* SrGaSn [P3m1]: isotropic Eliashberg theory in r2SCAN superconducting temperature by isotropic Eliashberg theory in r2SCAN 4.4 K